Simulation summary

| compound | symmetry | theory | remark | result |
|---|---|---|---|---|
| Er2NiS | R-3m | DFT-r2SCAN | - | unit cell volume (hexagonal axes, 12 atoms) 248.0 Å³ |
| Sc3RhNi2 | P4/mmm, tetragonal | vdW-DF | - | cell volume (Z = 1) 99.21 Å³ |
| L12 NbIr3 | - | DFT-HSE06 | - | cell volume (4 atoms) 58.42 Å³; volume per atom 14.60 Å³ |
| CuSb | P63/mmc, hexagonal | DFT-PBEsol | - | unit cell volume (Z = 2) 75.32 Å³; volume per atom 18.83 Å³ |
| TaVGe | P-62m, hexagonal | DFT-r2SCAN | doubtful | unit cell volume 139.1 Å³; number of formula units Z 3 |
| InGaAs2 | R-3m, rhombohedral | DFT-r2SCAN | - | unit cell volume (hexagonal axes, 12 atoms) 250.9 Å³ |
| NiPdAs | P-62m, hexagonal | MACE-MPA-0 (machine-learned potential) | - | conventional cell volume (9 atoms) 128.7 Å³ |
| MgCrSi | C2, monoclinic | DFT-PBEsol | - | unit cell volume 278.3 Å³; number of formula units Z 6; volume per atom 15.46 Å³ |
| K2NaSb | Cmcm | r²SCAN+rVV10 | - | cell volume V (16 atoms) 617.3 Å³ |
| PbCdTe2 | R-3m, rhombohedral | DFT-PBEsol | - | cell volume (hexagonal axes) 361.1 Å³; number of atoms in the cell 12 |
| CaSe (calcium selenide) | P63/mmc, hexagonal | r²SCAN+SOC | - | unit cell volume 105.9 Å³; number of formula units Z 2; volume per atom 26.47 Å³ |
| WRh2Al | P4/mmm, tetragonal | DFT (LDA) | - | cell volume (4 atoms) 53.84 Å³ |